{"compound": "Zr4W2Al3C3", "space_group": "C2/c, monoclinic", "method": "r²SCAN", "density of states at the Fermi energy [per eV per atom]": 0.32}
{"compound": "La6Sb3Se2S", "space_group": "C2/m, monoclinic", "method": "r²SCAN+rVV10", "density of states at the Fermi energy [per eV per atom]": 0.43}
{"compound": "Ca3Mg2In2", "space_group": "Immm, orthorhombic", "method": "r²SCAN", "density of states at the Fermi energy [per eV per atom]": 0.41}
{"compound": "NaEuCoH6", "space_group": "F-43m, cubic", "method": "r²SCAN", "density of states at the Fermi energy [per eV per atom]": 0.17}